First-principles data

According to HSE06 + spin-orbit coupling, CuAlZrS4 [Imma] has a undoped conductivity over relaxation time (a, 600 K) of 0.0016 ×10¹⁸ per Ω m s, a undoped conductivity over relaxation time (a, 900 K) of 0.051 ×10¹⁸ per Ω m s, a undoped conductivity over relaxation time (b, 600 K) of 0.00090 ×10¹⁸ per Ω m s, a undoped conductivity over relaxation time (b, 900 K) of 0.031 ×10¹⁸ per Ω m s, a undoped conductivity over relaxation time (c, 600 K) of 0.00067 ×10¹⁸ per Ω m s and a undoped conductivity over relaxation time (c, 900 K) of 0.021 ×10¹⁸ per Ω m s.